We ran HSE06 on AlAuF8 (C2/m) and found that its calculated E_gap is 3.61 eV.

We ran r2SCAN+U on LaMn3Ga4O12 (Im-3) and found that its Néel point is 22 K, its molecular-field ordering temperature is 46 K, its T_CW is -73 K, its energy span of the magnon dispersion is 6.2 meV and its highest magnon speed is 1.7 km s⁻¹.